{"compound": "(001) TlAg6Te4 surface", "space_group": "I4/mmm, tetragonal", "method": "RPBE", "E_ads of OOH (RPBE) [eV]": 4.38}